First-principles data

| crystal | symmetry | theory | result |
|---|---|---|---|
| CsAlCl4 | Pnma | r2SCAN+rVV10 | elastic constant C44 3.9 GPa; elastic constant C55 8.3 GPa; elastic constant C66 2.7 GPa |
| Ag2BiZnF8 | P2/m | r2SCAN | Weiss temperature 221 K |